Calculations on tetragonal Cs3MnH5 (cesium manganese hydride) (I4/mcm) with DFT-r2SCAN yield a mean on site force constant (Cs) of 23 N/m, a mean on site force constant (Mn) of 150 N/m and a mean on site force constant (H) of 39 N/m.

Calculations on triclinic Li2Cs2GeO4 (P-1) with DFT-r2SCAN yield a mean on site force constant (Cs) of 47 N/m, a mean on site force constant (Li) of 79 N/m, a mean on site force constant (Ge) of 568 N/m and a mean on site force constant (O) of 191 N/m.

With DFT-r2SCAN, we obtain for orthorhombic Ba4Cu2Sc2O9 (barium copper scandium oxide) (Fmmm) a mean on site force constant (Ba) of 100 N/m, a mean on site force constant (Cu) of 245 N/m, a mean on site force constant (Sc) of 245 N/m and a mean on site force constant (O) of 145 N/m.

With r2SCAN+rVV10, we obtain for hexagonal K6MnTe4 (potassium manganese telluride) (P63mc) a mean on site force constant (K) of 27 N/m, a mean on site force constant (Mn) of 80 N/m and a mean on site force constant (Te) of 56 N/m.